{"formula": "PtO2 on HfNCl", "xc": "r2SCAN+rVV10 with HSE06 band edges", "CBM of the top layer relative to the bottom layer [eV]": -0.738}
{"formula": "bilayer with HfSSe on top of PtTeSe", "xc": "r2SCAN+rVV10 with HSE06 band edges", "CBM of the top layer relative to the bottom layer [eV]": -0.265}